Crystal, Symmetry, Theory, Result
Ti-Co-Au compound Ti₄CoAu, P4/mmm, PBEsol, cell volume V 90.73 Å³; number of formula units Z 1
scheelite-type AsO₄Y, I4₁/a, r2SCAN, cell volume V (24 atoms) 279.8 Å³
Ti-Mn-Rh compound Ti₄MnRh₅, P4/mmm, r2SCAN, cell volume V 146.4 Å³; number of atoms in the cell 10
Sc-Ti-Al compound Sc₂TiAl₉, P4/mmm, r2SCAN, cell volume V (Z = 1) 198.0 Å³; volume per atom 16.50 Å³
Sc-Ag compound ScAg₂, I4/mmm, optB88-vdW, cell volume V (Z = 2) 112.6 Å³
yttrium arsenide YAs, F4̄3m, r2SCAN, cell volume V (8 atoms) 268.8 Å³
ReO3-type O₃W, -, PET-OMat-S (machine-learned potential), cell volume V 57.39 Å³; number of formula units Z 1; volume per atom 14.35 Å³
Y-Mg-Cu compound YMg₇Cu₅, Imm2, r2SCAN, cell volume V 454.7 Å³; number of formula units Z 2; volume per atom 17.49 Å³
yttrium nitride Y₂N, R3̄m, r²SCAN+SOC, "cell volume V (hexagonal axes, 18 atoms) 379.8 Å³"
NbSe2, P63/mmc, r²SCAN+D3(BJ), cell volume V 260.9 Å³; number of formula units Z 4
yttrium rhenium silicide YReSi, P4/nmm, PBEsol, cell volume V (Z = 2) 111.2 Å³
Ga4NPAs2, Amm2, HSE06, cell volume V (Z = 2) 305.0 Å³